Computed values

When tetragonal As3Be4Cs in #123 (+3% strain along [001], no Poisson relaxation) is calculated with DFT (r2SCAN), the direction-averaged hole mass mh (harmonic mean) is 0.287 m_0, the strain energy is 3.898 meV per atom and the σ_uniaxial (tensile > 0) is 2.205 GPa.